First-principles data

crystal, symmetry, method, magnetic moment [μB per formula unit]
NiFe, "R-3m, rhombohedral", LDA (VWN), 2.94
Sr3Al2PuO9, "P-3m1, trigonal", r2SCAN meta-GGA, 0.00